Simulation summary

Crystal, Space group, Method, Result, observed
orthorhombic Nb2AuN, "Cmcm, no. 63", r²SCAN, E_hull 59 meV/atom; cohesive energy (E_coh) 6.00 eV per atom; electronic DOS g(E_F) 0.49 per eV per atom; γ_band 4.64 mJ/(mol K²); volumetric mass density 11.51 g/cm3; ΔH_f (incl. SOC) -0.753 eV per atom, -
monoclinic Cs2PuV3F12, "C2/m, no. 12", r2SCAN+U, E_hull 22 meV/atom; electronic DOS g(E_F) 0.19 per eV per atom; γ_band 7.9 mJ/(mol K²); volumetric mass density 4.88 g/cm3; ΔH_f (incl. SOC) -3.348 eV per atom, -
tetragonal Sr5Ga2Ge, "I4/mcm, no. 140", r²SCAN, E_hull 39 meV/atom; cohesive energy (E_coh) 2.78 eV per atom; electronic DOS g(E_F) 0.48 per eV per atom; γ_band 9.04 mJ/(mol K²); volumetric mass density 3.96 g/cm3, -
rhombohedral Ti2GaC, "R3m, no. 160", r²SCAN, E_hull 34 meV/atom; cohesive energy (E_coh) 5.77 eV per atom; electronic DOS g(E_F) 0.27 per eV per atom; γ_band 2.56 mJ/(mol K²); volumetric mass density 5.40 g/cm3, -
triclinic BaAg2RhCl8, "P-1, no. 2", r2SCAN+rVV10, E_hull 62 meV/atom; cohesive energy (E_coh) 3.35 eV per atom; electronic DOS g(E_F) 0.36 per eV per atom; γ_band 10.2 mJ/(mol K²); volumetric mass density 4.22 g/cm3, -
hexagonal Sc2MgN, "P63/mmc, no. 194", r²SCAN, E_hull 48 meV/atom; cohesive energy (E_coh) 4.71 eV per atom; electronic DOS g(E_F) 0.51 per eV per atom; γ_band 4.80 mJ/(mol K²); volumetric mass density 2.99 g/cm3, -
orthorhombic TaMnCoIr, "Pmmm, no. 47", r²SCAN, E_hull 63 meV/atom; cohesive energy (E_coh) 6.14 eV per atom; electronic DOS g(E_F) 0.44 per eV per atom; γ_band 4.12 mJ/(mol K²); volumetric mass density 13.97 g/cm3; ΔH_f (incl. SOC) -0.385 eV per atom, -
monoclinic ScHf3Zr2N6, "C2/m, no. 12", r²SCAN, E_hull 31 meV/atom; cohesive energy (E_coh) 7.25 eV per atom; electronic DOS g(E_F) 0.28 per eV per atom; γ_band 7.8 mJ/(mol K²); volumetric mass density 10 g/cm3; ΔH_f (incl. SOC) -1.983 eV per atom, -
orthorhombic TiAu4, "Immm, no. 71", r²SCAN, E_hull 30 meV/atom; cohesive energy (E_coh) 3.95 eV per atom; electronic DOS g(E_F) 0.44 per eV per atom; γ_band 5.25 mJ/(mol K²); volumetric mass density 16.09 g/cm3; ΔH_f (incl. SOC) -0.292 eV per atom, -
La8CuAg2, C2/m, r²SCAN, E_hull 12 meV/atom; cohesive energy (E_coh) 3.85 eV per atom; electronic DOS g(E_F) 0.91 per eV per atom; γ_band 23.8 mJ/(mol K²); volumetric mass density 6.79 g/cm3, -
monoclinic La4Bi2AsN2, "C2/m, no. 12", r2SCAN+rVV10, E_hull 62 meV/atom; cohesive energy (E_coh) 5.23 eV per atom; electronic DOS g(E_F) 0.31 per eV per atom; γ_band 6.48 mJ/(mol K²); volumetric mass density 6.48 g/cm3; ΔH_f (incl. SOC) -1.390 eV per atom, -
monoclinic titanium(III) sulfide (Ti2S3), "Cc, no. 9", r²SCAN, E_hull 0.0 meV/atom; cohesive energy (E_coh) 5.29 eV per atom; electronic DOS g(E_F) 0.48 per eV per atom; γ_band 5.65 mJ/(mol K²); volumetric mass density 3.63 g/cm3, Ti2S3 (phase not stated): density 3.56 g/cm³ (298 K)
rhombohedral Sr2Pt6AlB, "R-3m, no. 166", r²SCAN, E_hull 72 meV/atom; cohesive energy (E_coh) 5.58 eV per atom; electronic DOS g(E_F) 0.32 per eV per atom; γ_band 7.5 mJ/(mol K²); volumetric mass density 12.44 g/cm3; ΔH_f (incl. SOC) -0.791 eV per atom, -
CsBaNiCl6, I-4m2, r2SCAN+U+rVV10, E_hull 66 meV/atom; electronic DOS g(E_F) 0.15 per eV per atom; γ_band 3.15 mJ/(mol K²); volumetric mass density 3.96 g/cm3, -
tetragonal Zr5NiSb9, "P4/n, no. 85", r²SCAN, E_hull 28 meV/atom; cohesive energy (E_coh) 4.37 eV per atom; electronic DOS g(E_F) 0.39 per eV per atom; γ_band 13.8 mJ/(mol K²); volumetric mass density 7.72 g/cm3; ΔH_f (incl. SOC) -0.638 eV per atom, -
orthorhombic Sr3MgIn2, "Cmmm, no. 65", r²SCAN, E_hull 40 meV/atom; cohesive energy (E_coh) 2.37 eV per atom; electronic DOS g(E_F) 0.64 per eV per atom; γ_band 9.06 mJ/(mol K²); volumetric mass density 4.17 g/cm3, -
monoclinic Ni5RhTe12, "C2/m, no. 12", r2SCAN+rVV10, E_hull 10 meV/atom; cohesive energy (E_coh) 3.63 eV per atom; electronic DOS g(E_F) 0.46 per eV per atom; γ_band 19.4 mJ/(mol K²); volumetric mass density 7.50 g/cm3; ΔH_f (incl. SOC) -0.274 eV per atom, -
monoclinic CoSbTe, "P2/m, no. 10", r²SCAN, E_hull 42 meV/atom; cohesive energy (E_coh) 3.32 eV per atom; electronic DOS g(E_F) 0.22 per eV per atom; γ_band 1.59 mJ/(mol K²); volumetric mass density 8.14 g/cm3; ΔH_f (incl. SOC) -0.131 eV per atom, "CoSbTe (marcasite type, Pnnm): density 8.11 g/cm³ (298 K, X-ray density)"
cubic LaScAgAl, "F-43m, no. 216", r²SCAN, E_hull 98 meV/atom; cohesive energy (E_coh) 3.88 eV per atom; electronic DOS g(E_F) 0.81 per eV per atom; γ_band 7.64 mJ/(mol K²); volumetric mass density 5.46 g/cm3, -
SrCaGa, Pnma, r²SCAN, E_hull 63 meV/atom; cohesive energy (E_coh) 2.55 eV per atom; electronic DOS g(E_F) 0.63 per eV per atom; γ_band 4.44 mJ/(mol K²); volumetric mass density 3.24 g/cm3, -
rhombohedral YScGeSe, "R3m, no. 160", r²SCAN, E_hull 23 meV/atom; cohesive energy (E_coh) 5.15 eV per atom; electronic DOS g(E_F) 0.14 per eV per atom; γ_band 1.28 mJ/(mol K²); volumetric mass density 5.15 g/cm3, -
YbTcO3, R3c, r²SCAN, E_hull 104 meV/atom; cohesive energy (E_coh) 5.80 eV per atom; electronic DOS g(E_F) 0.33 per eV per atom; γ_band 3.85 mJ/(mol K²); volumetric mass density 8.82 g/cm3; ΔH_f (incl. SOC) -2.444 eV per atom, -
monoclinic MgAg6Al2, "C2/c, no. 15", r²SCAN, E_hull 48 meV/atom; cohesive energy (E_coh) 2.96 eV per atom; electronic DOS g(E_F) 0.24 per eV per atom; γ_band 5.04 mJ/(mol K²); volumetric mass density 7.92 g/cm3, -
monoclinic ScW4O12, "C2/m, no. 12", r2SCAN+U, E_hull 81 meV/atom; electronic DOS g(E_F) 0.10 per eV per atom; γ_band 3.9 mJ/(mol K²); volumetric mass density 7.64 g/cm3; Fermi-level density of states g(E_F) in the presence of SOC 0.11 per eV per atom, -
tetragonal MoNi9In2, "P4/mmm, no. 123", r²SCAN, E_hull 33 meV/atom; cohesive energy (E_coh) 4.42 eV per atom; electronic DOS g(E_F) 0.34 per eV per atom; γ_band 9.6 mJ/(mol K²); volumetric mass density 9.66 g/cm3, -
BaMg8Zn4, I4/mmm, r²SCAN, E_hull 27 meV/atom; cohesive energy (E_coh) 1.77 eV per atom; electronic DOS g(E_F) 0.37 per eV per atom; γ_band 11.4 mJ/(mol K²); volumetric mass density 3.55 g/cm3, -
hexagonal Ac2Zn6Si3, "P-62m, no. 189", r²SCAN, E_hull 12 meV/atom; cohesive energy (E_coh) 3.12 eV per atom; electronic DOS g(E_F) 0.10 per eV per atom; γ_band 2.5 mJ/(mol K²); volumetric mass density 7.14 g/cm3; ΔH_f (incl. SOC) -0.404 eV per atom, -
orthorhombic La3Fe2Ge7, "Cmmm, no. 65", r²SCAN, E_hull 62 meV/atom; cohesive energy (E_coh) 4.55 eV per atom; electronic DOS g(E_F) 0.50 per eV per atom; γ_band 14.2 mJ/(mol K²); volumetric mass density 6.94 g/cm3, -
tetragonal MgPt3Zn2, "P4/mmm, no. 123", r²SCAN, E_hull 6 meV/atom; cohesive energy (E_coh) 4.34 eV per atom; electronic DOS g(E_F) 0.20 per eV per atom; γ_band 2.82 mJ/(mol K²); volumetric mass density 14.06 g/cm3; ΔH_f (incl. SOC) -0.692 eV per atom, -
orthorhombic V2Ni3, "Cmcm, no. 63", r²SCAN, E_hull 27 meV/atom; cohesive energy (E_coh) 4.85 eV per atom; electronic DOS g(E_F) 0.70 per eV per atom; γ_band 8.30 mJ/(mol K²); volumetric mass density 8.03 g/cm3, -
monoclinic Gd4Ni11In20, "C2/m, no. 12", r²SCAN, E_hull 9 meV/atom; cohesive energy (E_coh) 3.64 eV per atom; electronic DOS g(E_F) 0.38 per eV per atom; γ_band 31.5 mJ/(mol K²); volumetric mass density 8.94 g/cm3, -
tetragonal TiNi2Ga5, "I4/mmm, no. 139", r²SCAN, E_hull 54 meV/atom; cohesive energy (E_coh) 3.92 eV per atom; electronic DOS g(E_F) 0.28 per eV per atom; γ_band 5.20 mJ/(mol K²); volumetric mass density 7.81 g/cm3, -